Calculated properties

We ran rev-vdW-DF2 on Hf2SnS2Se4 (space group P3m1) and found that its calculated direct gap E_g,dir is 1.335 eV.

We ran r²SCAN+rVV10 on intermetallic Ta4WMo (space group P4/mmm) and found that its cell volume per atom is 17.0 Å3/atom.